{"compound": "Ba2PdSn6", "space_group": "P-3m1, no. 164", "method": "r2SCAN", "shear modulus G [GPa]": 21.4, "Young's modulus [GPa]": 53.2, "Poisson's ratio ν": 0.24, "volumetric mass density [g/cm^3]": 6.91, "bulk modulus under hydrostatic loading [GPa]": 31.9, "universal anisotropy factor AU": 0.38}
{"compound": "C11H13N2O5PZn", "space_group": "P21, no. 4", "method": "r2SCAN+rVV10", "bulk elastic modulus [GPa]": 19}
{"compound": "RbKTe", "space_group": "F-43m, no. 216", "method": "r2SCAN+rVV10", "energy offset between the first and second valence bands [eV]": 0.00}
{"compound": "C20H8N2S4", "space_group": "P21/c, no. 14", "method": "r2SCAN+rVV10", "energy above the ground-state hull [meV per atom]": 227, "cohesive energy [eV/atom]": 5.63, "volumetric mass density [g/cm^3]": 1.73}
{"compound": "LaScGaAl", "space_group": "F-43m, no. 216", "method": "r2SCAN", "intensity reflection coefficient at 450 nm [%]": 61, "intensity reflection coefficient at 550 nm [%]": 60, "intensity reflection coefficient at 633 nm [%]": 60, "intensity reflection coefficient at 650 nm [%]": 60}
{"compound": "Ruddlesden-Popper Ba2ZrS4(110)/hexagonal MoSe2(0001) heterointerface", "method": "r2SCAN+rVV10 with HSE06 band edges", "valence band offset Ev(film) − Ev(substrate) [eV]": -0.76, "conduction band offset Ec(film) − Ec(substrate) [eV]": -0.80}
{"compound": "Sn2P2Se6", "space_group": "P21/c, no. 14", "system": "Br_{Se} defect, 4e site at (0.1, 0.19, 0.94), most favorable growth conditions for the defect", "method": "r2SCAN+rVV10 with HSE06 band edges", "defect formation energy at the valence band maximum (q = +1) [eV]": 0.18, "defect formation energy at the valence band maximum (q = 0) [eV]": 1.47, "defect formation energy at the valence band maximum (q = -1) [eV]": 2.12}
{"compound": "LiCa4B3N6", "space_group": "Im-3m, no. 229", "method": "HSE06", "remark": "without LO-TO splitting", "maximum zone-center phonon frequency (no LO-TO splitting) [cm^-1]": 1775}
{"compound": "RbKAgAs", "space_group": "Ama2, no. 40", "method": "r2SCAN+rVV10", "energy above the ground-state hull [meV per atom]": 6, "cohesive energy [eV/atom]": 2.46, "volumetric mass density [g/cm^3]": 4.17}
{"compound": "TiCoPt", "space_group": "Cmcm, no. 63", "method": "r2SCAN", "remark": "metallic, and in good metals electrons carry most of the heat", "K/G": 2.49, "longitudinal sound velocity [km s⁻¹]": 4.90, "transverse sound velocity [km s⁻¹]": 2.51, "vm [km s⁻¹]": 2.81, "Debye temperature [K]": 349, "κph,min [W/m·K]": 0.96}
{"compound": "Rb2TlHoF6", "space_group": "I4/m, no. 87", "method": "r2SCAN", "Rb 4p PDOS per atom integrated over occupied states": 6.0, "occupied Rb 4p band center relative to the valence band maximum [eV]": -8.92, "Tl 6s PDOS per atom integrated over occupied states": 1.9, "occupied Tl 6s band center relative to the valence band maximum [eV]": -1.94, "Tl 6p PDOS per atom integrated over occupied states": 0.4, "occupied Tl 6p band center relative to the valence band maximum [eV]": -3.10}
{"compound": "Hf2VS6", "space_group": "R-3, no. 148", "system": "at p = 2 GPa", "method": "LDA", "total magnetic moment per atom [μB/atom]": 0.11}
{"compound": "Ta4Nb5Rh", "space_group": "P4/mmm", "method": "r2SCAN", "average Bader charge of Ta [e]": -0.06, "average Bader charge of Nb [e]": 0.30, "average Bader charge of Rh [e]": -1.25}
{"compound": "WRuCoPt", "space_group": "Pmmm", "method": "PBEsol", "electronic density of states near the Fermi level (within about 0.2 eV) [states/eV per atom]": 0.780, "Fermi velocity averaged over the Fermi surface [10⁵ m/s]": 3.182, "spin polarisation near the Fermi level [%]": 10.14, "modulus of rigidity (Hill average) [GPa]": 172.5, "isotropic Young's modulus in the Voigt–Reuss–Hill (VRH) scheme [GPa]": 437.4, "largest on-site spin moment [μB]": 0.346}
{"compound": "amorphous Ge26P14Si7Te53", "method": "r2SCAN+rVV10", "remark": "a learned potential made the glass; this method failed its lab check; its conductivities tend to be low", "Allen–Feldman thermal conductivity κAF at T = 600 K [W/m·K]": 0.135}
{"compound": "Li2PdCl5", "space_group": "Cmcm, no. 63", "method": "r2SCAN+rVV10", "visible light transmittance of a 10 nm film [%]": 69, "width of the photon-energy range with hyperbolic dispersion [eV]": 1.85, "mean interband ε″ (800–2500 nm)": 0.53}
{"compound": "inverse spinel CuGa2O4", "space_group": "P4122, no. 91", "method": "r2SCAN", "conduction-band effective mass [m_0]": 14.00}
{"compound": "Ca2AgGa7", "space_group": "P-4m2, no. 115", "method": "r2SCAN", "intensity reflection coefficient at 450 nm [%]": 62, "intensity reflection coefficient at 550 nm [%]": 57, "intensity reflection coefficient at 633 nm [%]": 59, "intensity reflection coefficient at 650 nm [%]": 59}
{"compound": "ScCuGe", "space_group": "Pnma, no. 62", "method": "r2SCAN", "shortest Cu–Ge bond length [angstrom]": 2.45, "shortest Sc–Ge bond length [angstrom]": 2.78}
{"compound": "Ag2PbRuBr8", "space_group": "P2/m, no. 10", "method": "r2SCAN+rVV10", "shortest Ru–Br bond length [angstrom]": 2.47, "shortest Ag–Br bond length [angstrom]": 2.74, "shortest Pb–Br bond length [angstrom]": 3.00}
{"compound": "AgCu4F8", "space_group": "C2/m", "method": "r2SCAN+U", "total magnetic moment per atom [μB/atom]": 0.23}
{"compound": "melt-quenched amorphous Ga2O3", "system": "Cu_{i} defect, average over sites", "method": "HSE06", "remark": "this method failed its lab check; a learned potential made the glass; only 3 of 6 sites gave a value", "effective correlation energy U_eff at q = +2 [eV]": 2.34}
{"compound": "(2 2 -1) BaTl8 surface", "space_group": "I4/mmm, no. 139", "method": "r2SCAN+rVV10", "surface energy [J m⁻²]": 0.55}
{"compound": "amorphous Sb57Te43", "method": "r2SCAN with HSE06's shift", "remark": "a learned potential made the glass; this method failed a lab check: Tauc gap, between like materials", "computed Tauc band gap [eV]": 0.371}